Crystal	Symmetry	Case	Method	Result
tetragonal intermetallic Pd5Ga2Sn	#140	tin-119 Mössbauer spectra	r2SCAN	Sn Mössbauer isomer shift with respect to CaSnO3 or SnO2 1.52 mm/s; QS(Sn) 0.28 mm/s; zz component of the Sn electric-field-gradient tensor in its principal axis system -3.34 ×10²¹ V/m²; Sn quadrupolar asymmetry parameter η_Q 0.00
orthorhombic hafnium niobium nitride HfNbN2	#57	-	r2SCAN	absorptive part of the interband relative permittivity at 0.5 eV 19; absorptive part of the interband relative permittivity at 0.75 eV 20; absorptive part of the interband relative permittivity at 1 eV 15; absorptive part of the interband relative permittivity at 1.25 eV 10; absorptive part of the interband relative permittivity at 1.5 eV 8.6; absorptive part of the interband relative permittivity at 2 eV 11
trigonal intermetallic V4Mo3Ru2	#164	at 2 GPa	r2SCAN	N(E) within ~0.2 eV of E_F 0.663 states/eV per atom
CaRhPdP2	I-4m2	-	r2SCAN	ΔH_f -0.96 eV atom⁻¹
tetragonal Sc5Ge2Sb	#140	-	r2SCAN	d_NN(Sc–Ge) 2.73 angstrom; d_NN(Sc–Sb) 3.07 angstrom
tetragonal SrTiAsF	#129	-	r2SCAN	G 38.1 GPa; Young's modulus E 96.2 GPa; Poisson's ratio 0.26; volumetric mass density 4.80 g/cm3; bulk modulus B 66.7 GPa; universal anisotropic index 0.09
monoclinic BeAl2SiN4	#7	-	r²SCAN+rVV10	ΔH_f -1.55 eV atom⁻¹
C14H14N4O4Zn	Cc	-	r²SCAN+rVV10 shifted to the HSE06 gap	refractive index n (λ → ∞) 1.71; electronic dielectric constant 2.91; index of refraction n for 589 nm light 1.75; birefringence Δn at long wavelengths 0.107; double refraction for 589 nm light 0.121; Abbe number 24